{"formula": "Ca2Ir3O8", "sg": "R-3m", "case": "(01-12) surface, ending in half a plane of Ir over O", "xc": "r2SCAN", "tensile surface stress averaged over directions [N/m]": 0.2}
{"formula": "Heusler Ni2MnSb", "case": "(111) facet, top layer a half layer of Sb, then Ni", "xc": "r2SCAN", "tensile surface stress averaged over directions [N/m]": 2.5}
{"formula": "Ti2Rh", "sg": "I4/mmm", "case": "(101) facet, top layer Ti, then Rh", "xc": "r2SCAN", "tensile surface stress averaged over directions [N/m]": 2.9}
{"formula": "Mg2Ir2Ge", "sg": "Immm", "case": "(101) facet, top layer a half layer of Ge, then Mg", "xc": "r2SCAN", "tensile surface stress averaged over directions [N/m]": 1.4}
{"formula": "Sr2Ag2Sn", "sg": "C2/c", "case": "(001) facet, top layer a half layer of Sn, then Sr", "xc": "r2SCAN", "tensile surface stress averaged over directions [N/m]": 0.7}
{"formula": "La2W2Si2C", "sg": "C2/m", "case": "(20-1) facet, top layer a half layer of C, then La", "xc": "r2SCAN", "tensile surface stress averaged over directions [N/m]": 0.4}
{"formula": "Cu(NH3)2Br", "sg": "C2/c", "case": "(010) surface, ending in 2 H over H2Br", "xc": "r2SCAN+rVV10", "tensile surface stress averaged over directions [N/m]": 0.2}
{"formula": "ScNiSi3", "sg": "Cmmm", "case": "(131) surface, ending in NiSi3 over 2 Sc", "xc": "r2SCAN", "tensile surface stress averaged over directions [N/m]": 0.3}
{"formula": "MgZrN2", "sg": "I4_1/amd", "case": "(101) facet, top layer MgN, then ZrN", "xc": "r2SCAN", "tensile surface stress averaged over directions [N/m]": -0.9}
{"formula": "Ag2P2O7", "sg": "C2/m", "case": "(001) facet, top layer a half layer of Ag, then 2 O", "xc": "r2SCAN", "tensile surface stress averaged over directions [N/m]": -0.7}
{"formula": "PdSiSe3", "sg": "C2/m", "case": "(001) surface, ending in Se over Si", "xc": "r2SCAN+rVV10", "tensile surface stress averaged over directions [N/m]": 0.1}
{"formula": "BaZnPF", "sg": "P4/nmm", "case": "(101) facet, top layer Ba, then ZnF", "xc": "r2SCAN", "tensile surface stress averaged over directions [N/m]": 0.3}
{"formula": "DySe", "sg": "Fm-3m", "case": "(110) facet, top layer a half layer of DySe, then DySe", "xc": "r2SCAN", "tensile surface stress averaged over directions [N/m]": 1.0}
{"formula": "NdAuSn", "sg": "P6_3/mmc", "case": "(21-30) facet, top layer a half layer of Nd, then AuSn", "xc": "r2SCAN", "tensile surface stress averaged over directions [N/m]": 1.1}
{"formula": "MnVO4", "sg": "Imma", "case": "(001) surface, ending in 2 O over V", "xc": "r2SCAN+U", "tensile surface stress averaged over directions [N/m]": 0.4}
{"formula": "Y2FeAl4Ge2", "sg": "I4/mmm", "case": "(001) facet, top layer Y, then Ge", "xc": "r2SCAN", "tensile surface stress averaged over directions [N/m]": 0.4}
{"formula": "Y5Ge4", "sg": "Cmce", "case": "(110) surface, ending in half a plane of Y over Y and Ge", "xc": "r2SCAN", "tensile surface stress averaged over directions [N/m]": 1.6}
{"formula": "C12H12F4O8Zn", "sg": "P-1", "case": "(110) surface, ending in H over H3O3", "xc": "r2SCAN+rVV10", "tensile surface stress averaged over directions [N/m]": 0.1}
{"formula": "CuCdAlS3", "sg": "Cm", "case": "(010) facet, top layer CuCdAlS3, then CuCdAlS3", "xc": "r2SCAN", "tensile surface stress averaged over directions [N/m]": 0.3}
{"formula": "Nb2O3", "sg": "C2/c", "case": "(100) facet, top layer O, then Nb", "xc": "r2SCAN", "tensile surface stress averaged over directions [N/m]": 1.3}
{"formula": "NbO2", "sg": "I41/a", "case": "(101) surface, ending in 2 O over 2 O and Nb", "xc": "r2SCAN", "tensile surface stress averaged over directions [N/m]": -0.7}
{"formula": "SmOs4B4", "sg": "P4_2/n", "case": "(100) facet, top layer B, then B and Os", "xc": "r2SCAN", "tensile surface stress averaged over directions [N/m]": 0.6}
{"formula": "RbSbO2", "sg": "C2/c", "case": "(110) facet, top layer Rb, then O", "xc": "r2SCAN", "tensile surface stress averaged over directions [N/m]": 0.2}
{"formula": "AgInTiS3", "sg": "Cmcm", "case": "(011) facet, top layer S, then S and In", "xc": "r2SCAN", "tensile surface stress averaged over directions [N/m]": 0.2}